DFT results

1. orthorhombic SrSn(001) grown on tetragonal Bi$_{2}$O$_{2}$Se(101), fit 2: r²SCAN+rVV10 closest atomic contact across the interface 2.05 angstrom, interface dipole 0.330 eV
2. P63/mmc magnesium(10-11)/R-3 barium hexafluorostannate (01-12) junction: r²SCAN+rVV10 closest atomic contact across the interface 1.98 angstrom, interface dipole 0.304 eV
3. hexagonal MoN(10$\bar{1}$0) grown on orthorhombic InGaN$_{2}$(100) [wurtzite (11-20)]: r²SCAN+rVV10 closest atomic contact across the interface 1.86 angstrom, interface dipole 1.14 eV
4. cubic CoSi$_{2}$(111) grown on β-Mo$_{2}$N(101): r²SCAN+rVV10 closest atomic contact across the interface 2.40 angstrom, Φ(CoSi$_{2}$) − Φ(Mo$_{2}$N) 1.48 eV
5. perovskite Ti$_{3}$AlC(100) grown on hexagonal MoTe$_{2}$(0001): r²SCAN+rVV10 closest atomic contact across the interface 2.81 angstrom, interface dipole -0.63 eV
6. cubic ZrMo$_{2}$(111) grown on TiSi2-type RuAl$_{2}$(001): r²SCAN+rVV10 closest atomic contact across the interface 2.61 angstrom, interface dipole 0.159 eV
7. P6/mmm YSi2(11-20) on P3121 BiPO4(0001): r²SCAN+rVV10 closest atomic contact across the interface 1.74 angstrom, interface dipole -0.790 eV
8. cubic HfO$_{2}$(110) grown on trigonal SiO$_{2}$(10$\bar{1}$1), fit 3: r²SCAN+rVV10 closest atomic contact across the interface 1.61 angstrom
9. P-62m TaN(11-20) on I4/mmm K2HgO2(001): r²SCAN+rVV10 closest atomic contact across the interface 2.82 angstrom
10. hexagonal Ti(10$\bar{1}$0) grown on cubic CdTe(110): r²SCAN+rVV10 closest atomic contact across the interface 2.75 angstrom, interface dipole -0.27 eV
11. bcc Nb(110) grown on tetragonal NbAs(001): r²SCAN+rVV10 closest atomic contact across the interface 2.54 angstrom
12. Fm-3m TaN(100) on P4/nmm BiOI(001): r²SCAN+rVV10 closest atomic contact across the interface 3.10 angstrom